First-principles data

According to DFT-r2SCAN, Ti2AlC in R3m has a plasma energy of 3.59 eV, a √⟨v_F²⟩ of 4.73 ×10⁵ m/s, an electrical resistivity times electron MFP of 18.9 ×10⁻¹⁶ Ω m², a lowest Drude plasma frequency of 1.40 eV, a highest plasma frequency ωp in any direction of 4.28 eV and a product of resistivity and electron mean free path along the most favourable axis of 13.4 ×10⁻¹⁶ Ω m².
At the DFT-r2SCAN level, tetragonal Zr4AgAu3 in No. 99 shows a plasma energy of 3.96 eV, a √⟨v_F²⟩ of 4.80 ×10⁵ m/s, an electrical resistivity times electron MFP of 15.8 ×10⁻¹⁶ Ω m², a lowest Drude plasma frequency of 3.63 eV, a highest plasma frequency ωp in any direction of 4.11 eV and a product of resistivity and electron mean free path along the most favourable axis of 14.6 ×10⁻¹⁶ Ω m².
At the DFT-r2SCAN level, thiospinel CuRh2S4 shows a plasma energy of 1.88 eV, a √⟨v_F²⟩ of 1.74 ×10⁵ m/s and an electrical resistivity times electron MFP of 25.9 ×10⁻¹⁶ Ω m².
At the DFT-r2SCAN level, tetragonal Nb4SiB in No. 124 shows a plasma energy of 3.58 eV, a √⟨v_F²⟩ of 4.06 ×10⁵ m/s, an electrical resistivity times electron MFP of 16.4 ×10⁻¹⁶ Ω m², a lowest Drude plasma frequency of 3.16 eV, a highest plasma frequency ωp in any direction of 4.29 eV and a product of resistivity and electron mean free path along the most favourable axis of 11.5 ×10⁻¹⁶ Ω m².
At the DFT-r2SCAN level, ScCoPtSn in F-43m shows a plasma energy of 3.16 eV, a √⟨v_F²⟩ of 5.38 ×10⁵ m/s, an electrical resistivity times electron MFP of 27.9 ×10⁻¹⁶ Ω m² and a spin polarization P of the electric current of 83 %.
According to DFT-r2SCAN, cubic PaPt5 in No. 216 has a plasma energy of 3.34 eV, a √⟨v_F²⟩ of 4.46 ×10⁵ m/s and an electrical resistivity times electron MFP of 21.0 ×10⁻¹⁶ Ω m².
At the DFT-r2SCAN level, LaRhAs in I41md shows a plasma energy of 3.04 eV, a √⟨v_F²⟩ of 4.00 ×10⁵ m/s, an electrical resistivity times electron MFP of 22.2 ×10⁻¹⁶ Ω m², a lowest Drude plasma frequency of 2.42 eV, a highest plasma frequency ωp in any direction of 3.31 eV and a product of resistivity and electron mean free path along the most favourable axis of 19.0 ×10⁻¹⁶ Ω m².
At the DFT-r2SCAN level, rhombohedral Zr3Rh4 in No. 148 shows a plasma energy of 2.45 eV, a √⟨v_F²⟩ of 2.49 ×10⁵ m/s, an electrical resistivity times electron MFP of 22.7 ×10⁻¹⁶ Ω m², a lowest Drude plasma frequency of 2.38 eV, a highest plasma frequency ωp in any direction of 2.57 eV and a product of resistivity and electron mean free path along the most favourable axis of 21.8 ×10⁻¹⁶ Ω m².
At the DFT-r2SCAN level, Y4PdPt5 in C2/m shows a plasma energy of 3.39 eV, a √⟨v_F²⟩ of 4.29 ×10⁵ m/s, an electrical resistivity times electron MFP of 19.8 ×10⁻¹⁶ Ω m², a lowest Drude plasma frequency of 2.98 eV, a highest plasma frequency ωp in any direction of 3.61 eV and a product of resistivity and electron mean free path along the most favourable axis of 18.3 ×10⁻¹⁶ Ω m².
According to DFT-r2SCAN, HfTa2Si2 in P4/mbm has a plasma energy of 2.87 eV, a √⟨v_F²⟩ of 4.85 ×10⁵ m/s, an electrical resistivity times electron MFP of 30.6 ×10⁻¹⁶ Ω m², a lowest Drude plasma frequency of 2.69 eV, a highest plasma frequency ωp in any direction of 3.20 eV and a product of resistivity and electron mean free path along the most favourable axis of 24.8 ×10⁻¹⁶ Ω m².
According to DFT-r2SCAN, Hf4Cu2S in C2/m has a plasma energy of 3.28 eV, a √⟨v_F²⟩ of 3.41 ×10⁵ m/s, an electrical resistivity times electron MFP of 16.4 ×10⁻¹⁶ Ω m², a lowest Drude plasma frequency of 2.56 eV, a highest plasma frequency ωp in any direction of 4.20 eV and a product of resistivity and electron mean free path along the most favourable axis of 9.99 ×10⁻¹⁶ Ω m².
According to DFT-r2SCAN, tetragonal V3W2Ru in No. 123 has a plasma energy of 5.85 eV, a √⟨v_F²⟩ of 6.09 ×10⁵ m/s, an electrical resistivity times electron MFP of 9.37 ×10⁻¹⁶ Ω m², a lowest Drude plasma frequency of 5.48 eV, a highest plasma frequency ωp in any direction of 6.03 eV and a product of resistivity and electron mean free path along the most favourable axis of 8.99 ×10⁻¹⁶ Ω m².
At the DFT-r2SCAN level, cubic ScPdGa3 in No. 221 shows a plasma energy of 4.41 eV, a √⟨v_F²⟩ of 6.04 ×10⁵ m/s and an electrical resistivity times electron MFP of 16.2 ×10⁻¹⁶ Ω m².
According to DFT-r2SCAN, Hf2Cu2Ga3 in C2/m has a plasma energy of 4.13 eV, a √⟨v_F²⟩ of 5.38 ×10⁵ m/s, an electrical resistivity times electron MFP of 16.3 ×10⁻¹⁶ Ω m², a lowest Drude plasma frequency of 3.45 eV, a highest plasma frequency ωp in any direction of 4.61 eV and a product of resistivity and electron mean free path along the most favourable axis of 13.6 ×10⁻¹⁶ Ω m².
At the DFT-r2SCAN level, Ta5VIr2 in P-4m2 shows a plasma energy of 3.72 eV, a √⟨v_F²⟩ of 4.96 ×10⁵ m/s, an electrical resistivity times electron MFP of 18.1 ×10⁻¹⁶ Ω m², a lowest Drude plasma frequency of 3.71 eV, a highest plasma frequency ωp in any direction of 3.74 eV and a product of resistivity and electron mean free path along the most favourable axis of 17.9 ×10⁻¹⁶ Ω m².
At the DFT-r2SCAN level, SrPd2Al2 in I4/mmm shows a plasma energy of 5.76 eV, a √⟨v_F²⟩ of 7.58 ×10⁵ m/s, an electrical resistivity times electron MFP of 11.8 ×10⁻¹⁶ Ω m², a lowest Drude plasma frequency of 3.72 eV, a highest plasma frequency ωp in any direction of 6.55 eV and a product of resistivity and electron mean free path along the most favourable axis of 9.09 ×10⁻¹⁶ Ω m².
At the DFT-r2SCAN level, Pd8SiTe2 in C2/m shows a plasma energy of 3.53 eV, a √⟨v_F²⟩ of 4.74 ×10⁵ m/s, an electrical resistivity times electron MFP of 20.3 ×10⁻¹⁶ Ω m², a lowest Drude plasma frequency of 2.82 eV, a highest plasma frequency ωp in any direction of 3.91 eV and a product of resistivity and electron mean free path along the most favourable axis of 16.1 ×10⁻¹⁶ Ω m².
At the DFT-r2SCAN level, hexagonal SmCuSn in No. 186 shows a plasma energy of 1.82 eV, a √⟨v_F²⟩ of 4.75 ×10⁵ m/s, an electrical resistivity times electron MFP of 82.2 ×10⁻¹⁶ Ω m², a lowest Drude plasma frequency of 1.18 eV, a highest plasma frequency ωp in any direction of 2.07 eV and a product of resistivity and electron mean free path along the most favourable axis of 66.9 ×10⁻¹⁶ Ω m².
At the DFT-r2SCAN level, Ta2Rh5Pt in Pbam shows a plasma energy of 4.78 eV, a √⟨v_F²⟩ of 4.84 ×10⁵ m/s, an electrical resistivity times electron MFP of 11.2 ×10⁻¹⁶ Ω m², a lowest Drude plasma frequency of 4.63 eV, a highest plasma frequency ωp in any direction of 4.92 eV and a product of resistivity and electron mean free path along the most favourable axis of 10.8 ×10⁻¹⁶ Ω m².
According to DFT-r2SCAN, tetragonal CrIr5P in No. 123 has a plasma energy of 5.03 eV, a √⟨v_F²⟩ of 5.07 ×10⁵ m/s, an electrical resistivity times electron MFP of 10.8 ×10⁻¹⁶ Ω m², a lowest Drude plasma frequency of 4.59 eV, a highest plasma frequency ωp in any direction of 5.23 eV and a product of resistivity and electron mean free path along the most favourable axis of 9.91 ×10⁻¹⁶ Ω m².
According to DFT-r2SCAN, orthorhombic Nb12Sn3As in No. 47 has a plasma energy of 2.75 eV, a √⟨v_F²⟩ of 2.10 ×10⁵ m/s, an electrical resistivity times electron MFP of 15.6 ×10⁻¹⁶ Ω m², a lowest Drude plasma frequency of 2.70 eV, a highest plasma frequency ωp in any direction of 2.82 eV and a product of resistivity and electron mean free path along the most favourable axis of 15.3 ×10⁻¹⁶ Ω m².
According to r2SCAN+rVV10, Ca4PuSe5 in I4/mmm has a plasma energy of 0.94 eV, a √⟨v_F²⟩ of 2.38 ×10⁵ m/s, an electrical resistivity times electron MFP of 140 ×10⁻¹⁶ Ω m², a lowest Drude plasma frequency of 0.19 eV, a highest plasma frequency ωp in any direction of 1.14 eV and a product of resistivity and electron mean free path along the most favourable axis of 94.5 ×10⁻¹⁶ Ω m².
According to DFT-r2SCAN, cubic MnNi4Pd in No. 216 has a plasma energy of 4.83 eV, a √⟨v_F²⟩ of 3.43 ×10⁵ m/s, an electrical resistivity times electron MFP of 9.31 ×10⁻¹⁶ Ω m² and a spin polarization P of the electric current of 39 %.
At the DFT-r2SCAN level, monoclinic LaMn10Si2 in No. 5 shows a plasma energy of 1.49 eV, a √⟨v_F²⟩ of 1.29 ×10⁵ m/s, an electrical resistivity times electron MFP of 31.8 ×10⁻¹⁶ Ω m², a lowest Drude plasma frequency of 1.21 eV, a highest plasma frequency ωp in any direction of 1.70 eV and a product of resistivity and electron mean free path along the most favourable axis of 25.1 ×10⁻¹⁶ Ω m².